Simulation summary

RhIr2Ga4 (space group I4/mmm) by r2SCAN meta-GGA → computed band gap Eg 0.00 eV
C20H2O10N20Se18 (space group P-1) by HSE06+D3 → computed band gap Eg 1.03 eV
KZnRuCl6 (space group P312) by HSE06 hybrid DFT → computed band gap Eg 2.04 eV
Al2MoO6 (space group P42/mnm) by GW (G0W0 from r2SCAN) → computed band gap Eg 2.49 eV
C24H26N4Ni2O16 (space group P-1) by HSE06 hybrid DFT → computed band gap Eg 3.56 eV
NbIrPb (space group F-43m) by HSE12s → computed band gap Eg 1.44 eV
Hf5TiN6 (space group C2/m) by r2SCAN meta-GGA → computed band gap Eg 0.00 eV
K3Cu2Cl9 (space group P-3m1) by r2SCAN meta-GGA → computed band gap Eg 0.26 eV
C15H14N2O3 (space group C2/c) by r2SCAN+rVV10 → computed band gap Eg 2.91 eV
pseudobrookite Ga2TiO5 by r2SCANh → computed band gap Eg 4.36 eV
KI (space group Fm-3m) by PBE0 → computed band gap Eg 5.57 eV; vs lab value: band gap = 6.3 eV
Ti2NbGa (space group Fm-3m) by HSE06 hybrid DFT → computed band gap Eg 0.00 eV
BaCaHf2O6 (space group Imm2), lattice fixed to that of SrCaHf2O6 by GW (G0W0 from PBEsol) → computed band gap Eg 5.82 eV
Hf6Co5Pt (space group Cmmm) by r2SCAN meta-GGA → computed band gap Eg 0.00 eV
K2NaLiZn2S4 (space group C222) by HSE06 hybrid DFT → computed band gap Eg 3.23 eV
GdCu2 (space group Imma) by HSEsol → computed band gap Eg 0.00 eV